First-principles data

compound  symmetry  system  theory  remark  result
trigonal Mo4 S7 Te1  P3m1  -  HSE12  -  calculated largest energy gap near the Fermi level 0.712 eV; calculated ε(lowest unoccupied) − ε(highest occupied) 0.712 eV
hexagonal La2 Ni1 Sb2  P63/mmc  -  r²SCAN+rVV10  -  occupation n_5d per La atom 2.1; occupation n_4f per La atom 0.2; E_F-referenced center of mass of the occupied La 4f partial DOS -1.44 eV; occupation n_3d per Ni atom 9.0; E_F-referenced center of mass of the occupied Ni 3d partial DOS -1.30 eV; occupation n_5s per Sb atom 1.5
hexagonal Ba1 Rh2 Sn1  P63/mmc  -  r2SCAN  -  interband ε_2 averaged over 800–2500 nm 25
La2Al3Si2  C2/m  -  r2SCAN  -  5d-projected local density of states at the Fermi level per eV per lanthanum atom 0.58; 4f-projected local density of states at the Fermi level per eV per lanthanum atom 0.082; 3p-projected local density of states at the Fermi level per eV per aluminum atom 0.22; 3p-projected local density of states at the Fermi level per eV per silicon atom 0.22
monoclinic Al1 As1 S3  C2/m  -  r²SCAN+SOC  The undoped crystal's own electrons and holes change the coefficient by 10 μV/K or more up to 10¹⁸ per cm³ at 900 K, and the second set's often at heavier doping and lower temperature too. Those values hang on the gap, and on giving electrons and holes the same relaxation time. r2SCAN usually makes a gap too narrow. HSE06 gives these bands a gap of 1.98 eV  intrinsic σ/τ along the most conductive axis at 900 K 0.011 ×10¹⁸ per Ω m s; undoped conductivity-to-relaxation-time ratio in the second most conductive principal direction at 900 K 0.00095 ×10¹⁸ per Ω m s; σ_3/τ (undoped, 900 K) 0.00037 ×10¹⁸ per Ω m s
orthorhombic Ge4 S1 Se3  Pmn21  Se vacancy, site 4b at 0.25 0.27 0.95  r²SCAN with HSE06 band edges  further charges may be stable; By its imaginary polar vibration the perfect crystal would distort at 0 K, and these numbers are for the undistorted form  free-to-bound emission linewidth at 300 K (electron capture in charge state +2) 0.34 eV
hexagonal Cr1 Hf1 P1  P-62m  -  r2SCAN  -  elastic constant C11 302 GPa; elastic constant C12 91.1 GPa; elastic constant C13 108 GPa; elastic constant C33 280 GPa; elastic constant C44 133 GPa
triclinic Cu1 Pd5 Zr6  P-1  -  r2SCAN  -  magnetic moment per atom 0.0 μ_B/atom
tetragonal Nb3 Pd2  I4/mmm  -  HSEsol  -  volume per atom 16 Å³/atom
rhombohedral Bi1 Mn2 O6 Tl1  R3  -  r²SCAN+U  -  magnetic moment per atom 0.8 μ_B/atom
triclinic C7H8N2O4  P-1  -  r²SCAN+rVV10  -  hole effective mass at 14° from the a axis 2.0 m0; effective mass of holes in a direction inclined at 16° to [1−1−1] 12 m0; effective mass of holes in a direction inclined at 2° to [01−1] 16 m0
tetragonal Al1 As1 O4  I-4  -  Boltzmann equation in r²SCAN  -  ratio of coherence conductivity κ_c to total lattice thermal conductivity κ_L at 300 K (BTE with the r2SCAN functional) 2.97 %; lattice thermal conductivity anisotropy ratio κ_max/κ_min at 300 K (BTE, r2SCAN) 1.47; r2SCAN BTE phonon thermal conductivity κ_ph in the direction of poorest heat conduction at 300 K 5.60 W/mK; average phonon broadening relative to mode frequency at 300 K from the BTE with the r2SCAN functional 2.47 %; average lattice thermal conductivity at 300 K from the Boltzmann transport equation with r2SCAN 7.35 W/mK; average lattice thermal conductivity at 300 K for a grain size of 20 nm (r2SCAN) 4.1 W/mK